- Mg5ZrIr6 (space group Cmmm): r²SCAN unit cell volume 365.8 Å³, number of atoms in the cell 24
- PtNi2Ga (space group I-4m2): r²SCAN unit cell volume 99.88 Å³, number of atoms in the cell 8, volume per atom 12.49 Å³